[r2SCAN meta-GGA] tetragonal HgTaPd [No. 129], at the lattice parameters of HgHfPd: lowest ω_opt(Γ) (< 0 if imaginary) = 28.76 cm-1
[r2SCAN meta-GGA] monoclinic Sr2CdUO6 [No. 14], T = 300 K: a-axis κph within one 100 nm crystallite = 2.2 W m⁻¹ K⁻¹, lattice contribution to the thermal conductivity along b within one grain of size 100 nm = 2.1 W m⁻¹ K⁻¹, c-axis κph within one 100 nm crystallite = 2.1 W m⁻¹ K⁻¹
[HSE06 hybrid DFT] monoclinic K15MgIn15SnO32 [No. 8]: calculated band gap Eg = 3.07 eV
[r²SCAN+rVV10] rhombohedral SnSbSe [No. 166]: centroid of the occupied Sb 5p PDOS (E_VBM = 0) = -3.94 eV, Se 4p electron count per atom (filled states) = 4.4, centroid of the occupied Se 4p PDOS (E_VBM = 0) = -3.53 eV
[r2SCAN meta-GGA] lawsonite (CaAl2Si2O7(OH)2·H2O) [No. 63] (remark: has imaginary modes; without LO-TO splitting): top zone-centre optical mode = 3722 cm-1
[DFT (PBEsol)] cubic CaSiO3 perovskite [Pm-3m], at 3 GPa: conduction-band effective mass = 0.39 m₀
[r²SCAN+U] monoclinic Ba2Mn2PO3F7 [No. 14]: E_above_hull = 0.0 meV/atom, D_calc = 4.43 g/cm³
[r2SCAN meta-GGA] tetragonal Pd4Au3Ga [No. 139]: nearest-neighbour bond length d(Pd–Au) = 2.70 Å, nearest-neighbour bond length d(Pd–Ga) = 2.70 Å
[r2SCAN meta-GGA] tetragonal Hf2ZrPd4Sb4 [No. 121], T = 300 K: frequency below which phonons contribute 50% of κL = 41 cm-1, frequency below which phonons contribute 90% of κL = 94 cm-1
[r2SCAN meta-GGA] monoclinic CaPdSn4 [No. 11]: absorptive part of the interband relative permittivity at 0.5 eV = 125, absorptive part of the interband relative permittivity at 0.75 eV = 77, absorptive part of the interband relative permittivity at 1 eV = 49, absorptive part of the interband relative permittivity at 1.25 eV = 40, absorptive part of the interband relative permittivity at 1.5 eV = 34, absorptive part of the interband relative permittivity at 2 eV = 22
[r2SCAN meta-GGA] CeMgSi2 [I41/amd]: normalized volume derivative of the magnetic moment, (V/M)(dM/dV) = 0.95, bulk modulus of elasticity = 70.3 GPa
[HSEsol] tetragonal VGeSb [No. 107], at the lattice parameters of VGeAs: lowest ω_opt(Γ) (< 0 if imaginary) = 219.0 cm-1
[r²SCAN with HSE06 band edges] orthorhombic CsNbB2O6 [No. 31], Si dopant on a B site (Si_B), defect formation energy minimized over growth conditions: charge-state +1 formation energy (EF at the VB maximum) = -2.69 eV, charge-state 0 formation energy (EF at the VB maximum) = 1.44 eV, charge-state -1 formation energy (EF at the VB maximum) = 5.94 eV
[r2SCAN meta-GGA] tetragonal YMnRhGe2 [No. 119]: maximum ρλ over the transport axes = 34.6 ×10⁻¹⁶ Ω m²
[r2SCAN meta-GGA] trigonal BaTbIO6 [No. 149]: hole effective mass in the ab plane = 3.8 m₀, mh* (∥ c) = 4.8 m₀
[r²SCAN shifted to the HSE06 gap] monoclinic MnPaTeS2 [No. 11]: n (E ∥ b, λ = 589 nm) = 3.40, refractive index n for 589 nm light polarised at 32° to the c axis = 3.42, refractive index at 589 nm in a direction 11° from the a axis = 3.82
[r2SCAN meta-GGA] trigonal Mg3PtAg2 [No. 164]: volume-normalised absorption cross-section of a small spherical particle in water over 400–700 nm = 19 μm²/μm³, volume-normalised absorption cross-section of a small spherical particle in water over 700–1350 nm = 2.0 μm²/μm³
[r²SCAN+rVV10] orthorhombic PbPdO2 [No. 49]: total magnetic moment per atom = 0.00 Bohr magnetons per atom
[r2SCAN meta-GGA] Sr2RhSbO6 [P21/c]: linear pressure coefficient of Eg = 17.8 meV/GPa, calculated hydrostatic deformation potential of the gap (dE_g/dlnV) = -2.94 eV, calculated aV (lowest direct gap) = -2.87 eV, bulk modulus of elasticity = 166 GPa
[r2SCAN meta-GGA] orthorhombic Y11Mg9Pt4 [No. 65]: Bader partial charge averaged over Y sites = 1.26 e, Bader partial charge averaged over Mg sites = -0.16 e, Bader partial charge averaged over Pt sites = -2.97 e
[r²SCAN shifted to the HSE06 gap] RbLiMo3O10 [Pnma]: static index of refraction (electronic only) = 2.02, high-frequency dielectric constant = 4.07, n(589 nm) = 2.08, Δn(λ → ∞) = 0.026, Δn at 589 nm = 0.016, Abbe coefficient = 23
[HSE06 hybrid DFT] triclinic ZnInGaSe3Te [No. 1], uniaxially strained by +1.2% along [100]: V/N = 28.0 Å3/atom
[PET-OMat-S+D3(BJ) (machine-learned potential)] triclinic C4H12F4O2Se2Sn2 [No. 2], 1.5 GPa (remark: without LO-TO splitting): top zone-centre optical mode = 3116 cm-1
[EAM (force field)] rhombohedral NiAgCu5 [No. 160] (remark: without LO-TO splitting): top zone-centre optical mode = 267 cm-1